Calculated properties

According to DFT (r2SCAN), PdAg₄Au₂ (Cmmm, #65) has a Pd 4d contribution to N(EF) in states per eV per Pd atom of 0.28, an Ag 4d contribution to N(EF) in states per eV per Ag atom of 0.045 and an Au 5d contribution to N(EF) in states per eV per Au atom of 0.085.

According to DFT (r2SCAN), C36 HfFe₂ has a Hf 5d contribution to N(EF) in states per eV per Hf atom of 0.45 and a Fe 3d contribution to N(EF) in states per eV per Fe atom of 0.41.

According to DFT (r2SCAN), HfNb (P2₁/m, #11) has a Hf 5d contribution to N(EF) in states per eV per Hf atom of 1.05 and a Nb 4d contribution to N(EF) in states per eV per Nb atom of 1.17.

At the DFT (r2SCAN) level, Ba₂Sr₉Ca (P4/mmm, #123) shows a Ba 5d contribution to N(EF) in states per eV per Ba atom of 0.99, a Sr 4d contribution to N(EF) in states per eV per Sr atom of 0.63 and a Ca 3d contribution to N(EF) in states per eV per Ca atom of 0.30.

At the DFT (r2SCAN) level, Ca2AuAl3 (P63/mmc) shows a Ca 3d contribution to N(EF) in states per eV per Ca atom of 0.31, an Au 5d contribution to N(EF) in states per eV per Au atom of 0.094 and an Al 3p contribution to N(EF) in states per eV per Al atom of 0.21.

At the DFT (r2SCAN) level, YSc₅P₆ (C2/m, #12) shows an Y 4d contribution to N(EF) in states per eV per Y atom of 0.11, a Sc 3d contribution to N(EF) in states per eV per Sc atom of 0.11 and a P 3p contribution to N(EF) in states per eV per P atom of 0.081.

At the DFT (r2SCAN) level, Cu3Au-type LiAu₃ shows an Au 5d contribution to N(EF) in states per eV per Au atom of 0.11.

According to DFT (r2SCAN), Ti4CoNiP2 (Pm) has a Ti 3d contribution to N(EF) in states per eV per Ti atom of 0.84, a Co 3d contribution to N(EF) in states per eV per Co atom of 0.56, a Ni 3d contribution to N(EF) in states per eV per Ni atom of 0.34 and a P 3p contribution to N(EF) in states per eV per P atom of 0.083.

At the DFT (r2SCAN) level, TaNi₃Pd₂ (Cmmm, #65) shows a Ta 5d contribution to N(EF) in states per eV per Ta atom of 0.46, a Ni 3d contribution to N(EF) in states per eV per Ni atom of 0.50 and a Pd 4d contribution to N(EF) in states per eV per Pd atom of 0.29.

At the DFT (r2SCAN) level, WRh2Ir (Cmcm) shows a W 5d contribution to N(EF) in states per eV per W atom of 0.45, a Rh 4d contribution to N(EF) in states per eV per Rh atom of 0.73 and an Ir 5d contribution to N(EF) in states per eV per Ir atom of 0.67.

According to DFT (r2SCAN), Hf2ZrPt9 (P4/mmm) has a Hf 5d contribution to N(EF) in states per eV per Hf atom of 0.033, a Zr 4d contribution to N(EF) in states per eV per Zr atom of 0.046 and a Pt 5d contribution to N(EF) in states per eV per Pt atom of 0.019.

According to DFT (r2SCAN), YZnAl₃ (I4mm, #107) has an Y 4d contribution to N(EF) in states per eV per Y atom of 0.53, a Zn 3d contribution to N(EF) in states per eV per Zn atom of 0.011 and an Al 3p contribution to N(EF) in states per eV per Al atom of 0.17.

At the DFT (r2SCAN) level, Sc₆Sb₃As₂Te (C2/m, #12) shows a Sc 3d contribution to N(EF) in states per eV per Sc atom of 0.37, a Sb 5s contribution to N(EF) in states per eV per Sb atom of 0.001, a Sb 5p contribution to N(EF) in states per eV per Sb atom of 0.080, an As 4s contribution to N(EF) in states per eV per As atom of 0.001, an As 4p contribution to N(EF) in states per eV per As atom of 0.049 and a Te 5s contribution to N(EF) in states per eV per Te atom of 0.002.

According to DFT (r2SCAN), MgRhTeO6 (P-31c) has a Rh 4d contribution to N(EF) in states per eV per Rh atom of 1.52, a Te 5s contribution to N(EF) in states per eV per Te atom of 0.015, a Te 5p contribution to N(EF) in states per eV per Te atom of 0.023 and an O 2p contribution to N(EF) in states per eV per O atom of 0.24.

At the DFT (r2SCAN) level, Y₂Au₄Ga₃Ge (P4̄m2, #115) shows an Y 4d contribution to N(EF) in states per eV per Y atom of 0.72, an Au 5d contribution to N(EF) in states per eV per Au atom of 0.11, a Ga 4s contribution to N(EF) in states per eV per Ga atom of 0.061, a Ga 4p contribution to N(EF) in states per eV per Ga atom of 0.40, a Ge 4s contribution to N(EF) in states per eV per Ge atom of 0.075 and a Ge 4p contribution to N(EF) in states per eV per Ge atom of 0.28.

At the DFT (r2SCAN) level, Ba₂W₂N₅ (C2/m, #12) shows a Ba 5d contribution to N(EF) in states per eV per Ba atom of 0.033, a W 5d contribution to N(EF) in states per eV per W atom of 0.36 and a N 2p contribution to N(EF) in states per eV per N atom of 0.041.